Calculated properties

Within r2SCAN, V3Se4 (P-1, No. 2) is found to have a density of states within about 0.4 eV of the Fermi energy of 0.472 states/eV per atom and a maximum site-projected spin moment of 1.986 μ_B.
Neutral V_Ti (site 2 of 3) in ZrTi5C6 (P-3m1, No. 164) (48-atom supercell) was studied in r2SCAN+rVV10 (remark: doubtful: the cell's symmetry or starting geometry may have kept it from a lower structure), where its density of states within about 0.4 eV of the Fermi energy equals 0.226 states/eV per atom.
Ta3O8 (Pmma) (+1.5% uniaxial strain along [010], other dimensions held) was studied in PBEsol, where its density of states within about 0.4 eV of the Fermi energy equals 0.439 states/eV per atom, its strain energy equals 5.680 meV per atom and its tension-positive uniaxial stress equals 8.808 GPa.
V4SeTe7 (P3m1, No. 156) (in the unit cell of Mo4SeTe7) was studied in LDA, where its density of states within about 0.4 eV of the Fermi energy equals 0.749 states/eV per atom, its electron spin polarization in an energy window around EF equals -7.50 % and its maximum site-projected spin moment equals 0.711 μ_B.
Ti4SeTe7 (Pm, No. 6) (in the unit cell of Mo4SeTe7) was studied in vdW-DF-cx, where its density of states within about 0.4 eV of the Fermi energy equals 0.743 states/eV per atom.
Within LDA, Ga12Al4AsN13P2 (P3m1, No. 156) (well-separated dopants) is found to have a density of states within about 0.4 eV of the Fermi energy of 0.041 states/eV per atom.
Within r2SCAN, SrAgF4 (I4/mcm, No. 140) (in the unit cell of CaAgF4) is found to have a density of states within about 0.4 eV of the Fermi energy of 0.458 states/eV per atom.
MnRu8Pt2Pd (Amm2) was studied in PBEsol (remark: not the ground state), where its density of states within about 0.4 eV of the Fermi energy equals 1.087 states/eV per atom, its electron spin polarization in an energy window around EF equals 2.87 % and its maximum site-projected spin moment equals 2.656 μ_B.
Within optB86b-vdW, TiZrBi (I4/mmm, No. 139) is found to have a density of states within about 0.4 eV of the Fermi energy of 1.146 states/eV per atom.
W4Ta3Mo9 (Pm-3m, No. 221) was studied in r2SCAN, where its density of states within about 0.4 eV of the Fermi energy equals 0.423 states/eV per atom.
Within HISS, N substituting for O (site 4 of 4) in Ba2Nb5O9 (P4/mmm) (1 in 18) is found to have a density of states within about 0.4 eV of the Fermi energy of 0.100 states/eV per atom.
SrFeAlSe4 (P4/nbm, No. 125) (pressurized to 2 GPa) was studied in WC, where its density of states within about 0.4 eV of the Fermi energy equals 0.435 states/eV per atom, its electron spin polarization in an energy window around EF equals -10.89 % and its maximum site-projected spin moment equals 3.250 μ_B.
AuGaP2Se6 (P-31c, No. 163) was studied in rev-vdW-DF2, where its density of states within about 0.4 eV of the Fermi energy equals 0.300 states/eV per atom.
Within r2SCAN, Ag substituting for Mg in SrMg2AuGa (I4mm) (1 in 10) is found to have a density of states within about 0.4 eV of the Fermi energy of 0.530 states/eV per atom.
Nb3VCr2Co2 (Cmmm, No. 65) was studied in r2SCAN, where its density of states within about 0.4 eV of the Fermi energy equals 0.901 states/eV per atom and its total energy with respect to the I4mm-ordered phase equals -29.92 meV per atom.
Within HSE06, Y6In3O2 (I4/mmm) (+2.4% biaxial strain in the (001) plane, other dimensions held) is found to have a density of states within about 0.4 eV of the Fermi energy of 0.379 states/eV per atom, a strain energy of 12.47 meV per atom and an average in-plane normal stress (+ tensile, − compressive) of 3.342 GPa.
Cr2InB2 (Cmmm, No. 65) was studied in rVV10, where its density of states within about 0.4 eV of the Fermi energy equals 0.754 states/eV per atom.
Within HSE06, Nb_Ta (site 5 of 5) in Ta5C2N3 (Cm, No. 8) (substitution level 1/15) is found to have a density of states within about 0.4 eV of the Fermi energy of 0.379 states/eV per atom.
Within r2SCAN, Cr2NiAu (P4/mmm, No. 123) (uniaxially strained by -1.2% along [110]) is found to have a density of states within about 0.4 eV of the Fermi energy of 1.196 states/eV per atom, a maximum site-projected spin moment of 3.375 μ_B, a strain energy of 1.236 meV per atom and a tension-positive uniaxial stress of -2.012 GPa.
Nb11Os (Immm, No. 71) (pressurized to 12 GPa) was studied in HISS, where its density of states within about 0.4 eV of the Fermi energy equals 0.814 states/eV per atom.
Bi4SeS2 (C2/m) was studied in r2SCAN+D3(BJ), where its density of states within about 0.4 eV of the Fermi energy equals 0.179 states/eV per atom.
CdGeP2 (Cm) was studied in LDA, where its density of states within about 0.4 eV of the Fermi energy equals 0.261 states/eV per atom.
Ru2Co3Si10 (R-3m, No. 166) (pressurized to 2.5 GPa) was studied in LAK, where its density of states within about 0.4 eV of the Fermi energy equals 0.358 states/eV per atom.
Within PBEsol, Al_B in hafnium diboride (P-3m1, No. 164) (substitution level 1/36) is found to have a density of states within about 0.4 eV of the Fermi energy of 0.097 states/eV per atom.